Simulation summary

* orthorhombic PtMgCa [Pnma, #62]: DFT-r2SCAN ΔHf -0.87 eV atom⁻¹
* cubic GaBa3O [Pm-3m, #221]: DFT-r2SCAN ΔHf -1.29 eV atom⁻¹
* tetragonal Zn2FeMnZr4 [P4/mmm, #123], superlattice period 1 + 1: AM05 ΔHf -0.22 eV atom⁻¹
* Sc2RhPd [P4/mmm]: DFT-r2SCAN ΔHf -1.01 eV atom⁻¹